Simulation summary

Within r2SCAN+rVV10, harmonic, at constant volume, tetragonal yttrium vanadate (YVO4) (I4_1/amd, no. 141) is found to have an isochoric heat capacity at 298 K from r2SCAN harmonic lattice dynamics of 110.4 J/(mol K). When it is measured, the heat capacity is 115 J/(mol K) (zircon, 298 K).

Within r2SCAN, rhombohedral RuZnLa2O6 (R-3, no. 148) is found to have a constant-volume heat capacity at 50 K of 44 J/(mol K), a constant-volume heat capacity at 100 K of 102 J/(mol K), a constant-volume heat capacity at 200 K of 174 J/(mol K), a constant-volume heat capacity at 298 K of 207 J/(mol K), a constant-volume heat capacity at 600 K of 237 J/(mol K) and a constant-volume heat capacity at 1000 K of 245 J/(mol K).

Within r2SCAN, hexagonal Zn3Ag2Sr (P6/mmm, no. 191) is found to have an energy above hull (E_hull) of 20 meV atom⁻¹, an atomisation energy per atom of 2.21 eV atom⁻¹, a density of states at the Fermi level of 0.44 per eV per atom, a band value of the electronic specific heat coefficient of 6.24 mJ/(mol K²) and a mass density of 7.06 g/cm³.

Within r2SCAN, monoclinic PdFeTi6 (C2/m, no. 12) is found to have an energy above hull (E_hull) of 107 meV atom⁻¹, an atomisation energy per atom of 4.73 eV atom⁻¹, a density of states at the Fermi level of 0.81 per eV per atom, a band value of the electronic specific heat coefficient of 15.20 mJ/(mol K²) and a mass density of 5.99 g/cm³.

orthorhombic CuNiRhZr (Pmmm, no. 47) ([001] axis strained uniaxially by +1.5%) was studied in PBEsol+DMFT, where its electronic specific heat coefficient equals 1.900 mJ/(mol K²).

Within r2SCAN, V4MnFe3 (P4/mmm) is found to have an energy above hull (E_hull) of 36 meV atom⁻¹, an atomisation energy per atom of 4.59 eV atom⁻¹, a density of states at the Fermi level of 0.53 per eV per atom, a band value of the electronic specific heat coefficient of 10.00 mJ/(mol K²) and a mass density of 6.79 g/cm³.

orthorhombic Pt3LaCa2 (Cmmm, no. 65) was studied in r2SCAN, where its energy above hull (E_hull) equals 46 meV atom⁻¹, its atomisation energy per atom equals 5.23 eV atom⁻¹, its density of states at the Fermi level equals 0.34 per eV per atom, its band value of the electronic specific heat coefficient equals 4.86 mJ/(mol K²), its mass density equals 10.07 g/cm³ and its DFT+SOC formation energy equals -0.982 eV atom⁻¹.

YCo2Si2 (I4/mmm) was studied in PBEsol+DMFT, where its electronic specific heat coefficient equals 7.785 mJ/(mol K²).

Within r2SCAN, rhombohedral HfMgBi2O6 (R3, no. 146) is found to have a vib. entropy (50 K) of 27 J/(mol K), a vib. entropy (100 K) of 75 J/(mol K), a vib. entropy (200 K) of 166 J/(mol K), a vib. entropy (298 K) of 241 J/(mol K), a vib. entropy (600 K) of 397 J/(mol K) and a vib. entropy (1000 K) of 520 J/(mol K).

orthorhombic V6YGe6 (Immm, no. 71) was studied in r2SCAN, where its energy above hull (E_hull) equals 7 meV atom⁻¹, its atomisation energy per atom equals 4.73 eV atom⁻¹, its density of states at the Fermi level equals 0.32 per eV per atom, its band value of the electronic specific heat coefficient equals 9.9 mJ/(mol K²) and its mass density equals 6.92 g/cm³.

Within r2SCAN, Gd3Mg3HgIn2 (P-62m) is found to have an energy above hull (E_hull) of 0.0 meV atom⁻¹, an atomisation energy per atom of 2.99 eV atom⁻¹, a density of states at the Fermi level of 0.41 per eV per atom, a band value of the electronic specific heat coefficient of 8.73 mJ/(mol K²), a mass density of 7.06 g/cm³ and a DFT+SOC formation energy of -0.513 eV atom⁻¹.

Within r2SCAN, trigonal Ga6PdCa2 (P-3m1, no. 164) is found to have an energy above hull (E_hull) of 66 meV atom⁻¹, an atomisation energy per atom of 3.33 eV atom⁻¹, a density of states at the Fermi level of 0.40 per eV per atom, a band value of the electronic specific heat coefficient of 8.55 mJ/(mol K²) and a mass density of 5.87 g/cm³.

Within PBEsol+DMFT, a (101)-oriented slab of Zn3TiZr2 (film thickness ~12 Å, {310}-oriented with respect to the parent cubic axes) is found to have an electronic specific heat coefficient of 16.380 mJ/(mol K²).

Within r2SCAN, orthorhombic Zn5Rh6Mo (Cmmm, no. 65) is found to have an energy above hull (E_hull) of 0.0 meV atom⁻¹, an atomisation energy per atom of 4.23 eV atom⁻¹, a density of states at the Fermi level of 0.35 per eV per atom, a band value of the electronic specific heat coefficient of 9.8 mJ/(mol K²) and a mass density of 10.61 g/cm³.

Within r2SCAN, Pd6CuAl2 (Fmmm) is found to have an energy above hull (E_hull) of 0.0 meV atom⁻¹, an atomisation energy per atom of 4.58 eV atom⁻¹, a density of states at the Fermi level of 0.30 per eV per atom, a band value of the electronic specific heat coefficient of 6.39 mJ/(mol K²) and a mass density of 9.89 g/cm³.

Within r2SCAN+U, harmonic, orthorhombic NiBa3O4 (Pmmm, no. 47) is found to have a high-to-low edge ratio of the lowest vibrational band gap in r2SCAN with a Hubbard U correction (1 if no gap exists) of 1, a zero-point energy (r2SCAN+U) of 42.1 meV atom⁻¹ and a lattice vibrational entropy at 298 K from r²SCAN+U harmonic phonons of 232.8 J/(mol K).

orthorhombic GaRuLa (Pnma, no. 62) was studied in r2SCAN, where its energy above hull (E_hull) equals 99 meV atom⁻¹, its atomisation energy per atom equals 4.86 eV atom⁻¹, its density of states at the Fermi level equals 0.56 per eV per atom, its band value of the electronic specific heat coefficient equals 3.93 mJ/(mol K²) and its mass density equals 8.34 g/cm³.

Within r2SCAN+DMFT at 600 K with a fixed double counting, rhombohedral Mn3VNb2 (R-3m, no. 166) (double counting: fixed, bands: r2scan, kelvin: 600) is found to have a relative DMFT spectral weight of the magnetic ions at the poorer gap edge (taken as 0 for no gap or a gap set by a wide band) of 0.00 % and an electronic heat capacity coefficient by DMFT of 24.6 mJ/(mol K²).

tetragonal Al3AgMn2 (P4/mmm, no. 123) was studied in r2SCAN, where its energy above hull (E_hull) equals 19 meV atom⁻¹, its atomisation energy per atom equals 3.58 eV atom⁻¹, its density of states at the Fermi level equals 0.34 per eV per atom, its band value of the electronic specific heat coefficient equals 4.80 mJ/(mol K²) and its mass density equals 5.66 g/cm³.

rhombohedral Al4CdP4Se (R3m, no. 160) was studied in r2SCAN, where its constant-volume heat capacity at 50 K equals 43 J/(mol K), its constant-volume heat capacity at 100 K equals 102 J/(mol K), its constant-volume heat capacity at 200 K equals 180 J/(mol K), its constant-volume heat capacity at 298 K equals 212 J/(mol K), its constant-volume heat capacity at 600 K equals 239 J/(mol K) and its constant-volume heat capacity at 1000 K equals 246 J/(mol K).

Within r2SCAN, orthorhombic Zn2La3Ge2 (Immm, no. 71) is found to have an energy above hull (E_hull) of 8 meV atom⁻¹, an atomisation energy per atom of 3.98 eV atom⁻¹, a density of states at the Fermi level of 0.43 per eV per atom, a band value of the electronic specific heat coefficient of 7.07 mJ/(mol K²) and a mass density of 6.44 g/cm³.

Within r2SCAN+rVV10, ZnInSb (Pnma) is found to have an energy above hull (E_hull) of 134 meV atom⁻¹, an atomisation energy per atom of 2.37 eV atom⁻¹, a density of states at the Fermi level of 0.08 per eV per atom, a band value of the electronic specific heat coefficient of 0.57 mJ/(mol K²), a mass density of 6.83 g/cm³ and a DFT+SOC formation energy of 0.003 eV atom⁻¹.

hexagonal Co3Hf7 (P6_3mc, no. 186) was studied in r2SCAN, where its energy above hull (E_hull) equals 69 meV atom⁻¹, its atomisation energy per atom equals 6.05 eV atom⁻¹, its density of states at the Fermi level equals 0.92 per eV per atom, its band value of the electronic specific heat coefficient equals 21.7 mJ/(mol K²), its mass density equals 12.78 g/cm³ and its DFT+SOC formation energy equals -0.188 eV atom⁻¹.

Within r2SCAN, Fe2MnGa (F-43m) is found to have an energy above hull (E_hull) of 31 meV atom⁻¹, an atomisation energy per atom of 3.96 eV atom⁻¹, a density of states at the Fermi level of 0.37 per eV per atom, a band value of the electronic specific heat coefficient of 3.48 mJ/(mol K²) and a mass density of 7.82 g/cm³.

Within r2SCAN, ZrTi2NbN4 (P2/m) is found to have an energy above hull (E_hull) of 82 meV atom⁻¹, an atomisation energy per atom of 6.79 eV atom⁻¹, a density of states at the Fermi level of 0.42 per eV per atom, a band value of the electronic specific heat coefficient of 7.92 mJ/(mol K²) and a mass density of 6.68 g/cm³.

monoclinic IrY4TeSe2 (P2/m, no. 10) was studied in r2SCAN+rVV10, where its energy above hull (E_hull) equals 75 meV atom⁻¹, its atomisation energy per atom equals 5.72 eV atom⁻¹, its density of states at the Fermi level equals 0.47 per eV per atom, its band value of the electronic specific heat coefficient equals 8.80 mJ/(mol K²), its mass density equals 6.76 g/cm³ and its DFT+SOC formation energy equals -1.604 eV atom⁻¹.

Within PET-MAD, harmonic, at constant volume, on a structure that the potential relaxed and DFT didn't, orthorhombic MoLuGe (Pnma, no. 62) is found to have a harmonic heat capacity at 298 K by a learned potential of 71.1 J/(mol K).

Within a learned potential, harmonic, on a structure that the potential relaxed and DFT didn't, AgIn(SO4)2 (C2/m) is found to have an upper edge divided by lower edge of the lowest-frequency gap in the phonon spectrum computed with a machine-learning force field (1 without a gap) of 1.26, an E_ZP (ML potential) of 90.3 meV atom⁻¹ and a vibrational entropy at 298 K by a learned potential of 248 J/(mol K).

KOH·4H2O (P21/c) was studied in r2SCAN+rVV10, where its constant-volume heat capacity at 50 K equals 42 J/(mol K), its constant-volume heat capacity at 100 K equals 90 J/(mol K), its constant-volume heat capacity at 200 K equals 142 J/(mol K), its constant-volume heat capacity at 298 K equals 178 J/(mol K), its constant-volume heat capacity at 600 K equals 244 J/(mol K) and its constant-volume heat capacity at 1000 K equals 288 J/(mol K).

Within PBEsol+DMFT, orthorhombic MnC4 (Pnnm, no. 58) (lattice fixed to that of MnB4) is found to have an electronic specific heat coefficient of 20.780 mJ/(mol K²).

Within r2SCAN, monoclinic MnBi4S7 (C2/m, no. 12) is found to have a constant-volume heat capacity at 50 K of 116 J/(mol K), a constant-volume heat capacity at 100 K of 202 J/(mol K), a constant-volume heat capacity at 200 K of 265 J/(mol K), a constant-volume heat capacity at 298 K of 283 J/(mol K), a constant-volume heat capacity at 600 K of 295 J/(mol K) and a constant-volume heat capacity at 1000 K of 298 J/(mol K).

Within r2SCAN, CsPd2F5 (Imma) is found to have a constant-volume heat capacity at 50 K of 57.6 J/(mol K), a constant-volume heat capacity at 100 K of 105.6 J/(mol K), a constant-volume heat capacity at 200 K of 155.2 J/(mol K), a constant-volume heat capacity at 298 K of 176.0 J/(mol K), a constant-volume heat capacity at 600 K of 192.8 J/(mol K) and a constant-volume heat capacity at 1000 K of 196.8 J/(mol K).